* PuHgCsSe3 (Cmcm): r²SCAN+rVV10 opposite-spin valence band edge below the VBM 1.17 eV, fully spin-polarised energy range at the bottom of the conduction band 0.22 eV
* Pd2HfMg (Fm-3m): GGA-PBEsol formation energy per atom -0.71 eV per atom
* Au2Cu2Sn (I4mm): GGA-PBEsol theoretical band gap Eg 0.00 eV
* MgGeTeO6 (P-31c), tellurium antisite on the germanium site: r²SCAN with HSE06 band edges (remark: further charges may be stable) N_unpaired (q = +2) 0.00, N_unpaired (q = +1) 1, N_unpaired (q = 0) 0.00